Simulation summary

Calculations on Ti<sub>3</sub>GaC<sub>2</sub> MAX phase with HSE06 with spin–orbit coupling yield a undoped Seebeck coefficient (300 K) of 8 μV/K, a undoped Seebeck coefficient (600 K) of 15 μV/K and a undoped Seebeck coefficient (900 K) of 19 μV/K.